## AlMoNb2C2 (space group P63mc)
r²SCAN results
volume of the conventional unit cell (12 atoms): 156.4 Å³
volume per atom: 13.04 Å³

## Ni3Au3Fe2 (space group P-4m2)
EAM (force field) results
volume of the conventional unit cell (8 atoms): 107.2 Å³

## Pd2LaAs2 (space group I4/mmm)
PET-MAD-S 1.6 (machine-learned potential) results
volume of the conventional unit cell (Z = 2): 195.1 Å³

## Ir2La3Ca2 (space group C2/m)
GGA-PBEsol results
volume of the conventional unit cell: 402.8 Å³
number of atoms in the cell: 14
volume per atom: 28.77 Å³

## ScZr2 (space group P63/mmc)
r²SCAN results
volume of the conventional unit cell (Z = 2): 142.3 Å³

## Ga3AlP2As2 (space group R3m)
GFN1-xTB (tight binding) results
volume of the conventional unit cell (hexagonal axes, 24 atoms): 545.1 Å³
volume per atom: 22.71 Å³

## CuZnInSe3 (space group Cm)
GGA-PBEsol results
volume of the conventional unit cell: 282.0 Å³
number of formula units Z: 2

## 1T-lithium titanium disulfide (space group P-3m1)
WC results
volume of the conventional unit cell (Z = 1): 61.94 Å³

## CoTa5 (space group Cmmm)
HSEsol results
volume of the conventional unit cell: 199.4 Å³
number of formula units Z: 2

## Ge5Si (space group Imm2)
Tersoff (force field) results
volume of the conventional unit cell: 265.9 Å³
number of atoms in the cell: 12

## ZnCuAuTi (space group F-43m)
r²SCAN results
volume of the conventional unit cell: 235.5 Å³
number of formula units Z: 4
volume per atom: 14.72 Å³

## alpha-PbF2 (space group Pnma)
SevenNet-0 (machine-learned potential) results
volume of the conventional unit cell (12 atoms): 201.3 Å³
volume per atom: 16.78 Å³

## Cs2Sc2Te3S (space group P3m1)
r2SCAN+rVV10 results
volume of the conventional unit cell: 261.5 Å³
number of formula units Z: 1

## AmLaBr4 (space group C2/c)
r2SCAN+rVV10 results
volume of the conventional unit cell (Z = 4): 740.6 Å³

## antifluorite Rb2S (space group Fm-3m)
MACE-MPA-0 (a learned potential that was trained on PBE), at its own relaxed structure and not DFT's results
volume of the conventional unit cell: 478.3 Å³
number of formula units Z: 4

## ordered Bi2Te0.5Se2.5 (space group Cm)
DFT-LDA results
volume of the conventional unit cell (20 atoms): 566.6 Å³

## Mn2FeF7 (space group C2/m)
r2SCAN+U results
volume of the conventional unit cell: 284.2 Å³
number of formula units Z: 2

## cubic perovskite MoBaO3 (space group Pm-3m)
SCAN results
volume of the conventional unit cell: 65.69 Å³
number of formula units Z: 1

## AgAlTe2 (space group I-42d)
HSE results
volume of the conventional unit cell: 493.1 Å³
number of atoms in the cell: 16

## In9Mg (space group P2/m)
r2SCAN+rVV10 results
volume of the conventional unit cell (Z = 1): 253.5 Å³

## SiGe5N8 (space group Pm)
DFT-LDA results
volume of the conventional unit cell: 166.9 Å³
number of formula units Z: 1

## InGaTe3 (space group R32)
r²SCAN results
volume of the conventional unit cell (hexagonal axes, Z = 6): 910.6 Å³
volume per atom: 30.35 Å³

## V3OF7 (space group C2221)
r2SCAN+U results
volume of the conventional unit cell (44 atoms): 581.7 Å³

## bcc indium metal
GGA-PBEsol results
volume of the conventional unit cell (2 atoms): 50.89 Å³

## wurtzite ZnSe (space group P63mc)
Stillinger-Weber (force field) results
volume of the conventional unit cell: 91.09 Å³
number of atoms in the cell: 4
volume per atom: 22.77 Å³

## GaPd2Zr (space group Fm-3m)
revTPSS results
volume of the conventional unit cell: 259.5 Å³
number of formula units Z: 4

## CdTh3C (space group Pm-3m)
r²SCAN results
volume of the conventional unit cell (Z = 1): 132.2 Å³

## Co7Mn (space group Fm-3m)
r²SCAN results
volume of the conventional unit cell: 356.8 Å³
number of formula units Z: 4

## Zr3GeSi2N8 (space group Pm)
GGA-PBE results
volume of the conventional unit cell (14 atoms): 196.5 Å³

## Zr4Ti3VAs4 (space group C2/m)
PET-MAD-S 1.6 (machine-learned potential) results
volume of the conventional unit cell: 421.0 Å³
number of atoms in the cell: 24
volume per atom: 17.54 Å³

## Be3MgO4 (space group P1)
HSE results
volume of the conventional unit cell (40 atoms): 308.0 Å³
volume per atom: 7.700 Å³

## Cd5TiK (space group P21/m)
r²SCAN results
volume of the conventional unit cell (Z = 2): 395.1 Å³
volume per atom: 28.22 Å³